First-principles data

crystal; symmetry; case; method; remark; result
MgTiO3; P-1; (100) surface, 5.0 Å film; PBEsol; -; surface electron affinity 2.28 eV
La2O(CN2)2; C2/c; (20-1) surface, ending in La over N, from the bulk band edges; r2SCAN; -; surface electron affinity 1.06 eV
FeSbS(010) slab; P2_1/c; terminated by SbS over Fe, from the bulk band edges; HSE06; -; surface electron affinity 3.98 eV
AgInO(SO4); C2/c; (100) face, terminated by O over O and AgInOS, from the bulk band edges; r2SCAN; -; surface electron affinity 4.15 eV
ZnRhF5(110) slab; C2/c; terminated by Zn over F, from the bulk band edges; HSE06; -; surface electron affinity 5.94 eV
HgZnS2; Cm; (010) surface, 3.9 Å film; HISS; -; surface electron affinity 3.54 eV
ordered inverse spinel magnesium gallate(110) slab; P4_122; terminated by half a plane of Ga over MgGaO4, from the bulk band edges; r2SCAN; -; surface electron affinity 2.93 eV
VSiO3(110) slab; C2/c; terminated by O over V, from the bulk band edges; r2SCAN+U; -; surface electron affinity 1.76 eV
Hf2PtSe4Te2; -; neutral Te vacancy (next to 3 Hf) in a sheet, 27-atom cell; mTASK; doubtful; electron affinity 4.53 eV
CaSnTeO6; P-31c; (10-12) surface, ending in 2 O over O, from the bulk band edges; HSE06; -; surface electron affinity 4.18 eV
FrK2H3(11-20) slab; P-3m1; 4.1 Å slab; r2SCAN; -; surface electron affinity 0.57 eV
IrSbP(010) slab; P2_1/c; 12.3 Å slab; PBEsol; -; surface electron affinity 4.77 eV
Ca2MgSe3(100) slab; Immm; 4.0 Å slab; PBEsol+D3(BJ); -; surface electron affinity 2.63 eV
MnGe(BO3)2(0001) slab; R-3; terminated by half a plane of Mn over BO3, from the bulk band edges; HSE06; -; surface electron affinity 0.33 eV
lanthanum rhodate (LaRhO3); Pnma; (010) face, terminated by half a plane of Rh over O, from the bulk band edges; HSE06; -; surface electron affinity 4.51 eV
Bi2Si3O9(10-11) slab; P6_3/m; terminated by SiO over O, from the bulk band edges; r2SCAN; -; surface electron affinity 1.63 eV
Nb2S9; P-1; (10-1) surface, ending in S over S, S, S, S, S and 2 S, from the bulk band edges; r2SCAN+rVV10; -; surface electron affinity 3.94 eV
Bi2O3; Pbcn; (010) surface, 7.8 Å film; PBEsol; -; surface electron affinity 2.40 eV
perovskite gadolinium orthogallate(100) slab; -; terminated by 2 O over Gd, from the bulk band edges; r2SCAN; -; surface electron affinity 2.31 eV
InGa2Al2P5; Cm; (010) surface, 5.9 Å film; HISS; -; surface electron affinity 4.78 eV
Cs3Zr7BCl20(0001) slab; R-3c; terminated by Cl over ZrCl7 (out of ZrCl12) and 3 Zr, from the bulk band edges; r2SCAN+rVV10; -; surface electron affinity 4.47 eV
SrVHTeO6(001) slab; P2_1/c; terminated by H over O (out of TeO), O, O, Te (out of TeO) and VO, from the bulk band edges; r2SCAN; -; surface electron affinity 3.49 eV
gallium niobate (GaNbO4); C2/m; (010) face, terminated by GaNbO4 over GaNbO4, from the bulk band edges; r2SCAN; -; surface electron affinity 3.41 eV
arsenopyrite-type rhodium diphosphide(010) slab; P2_1/c; terminated by P over Rh, from the bulk band edges; r2SCAN; -; surface electron affinity 5.14 eV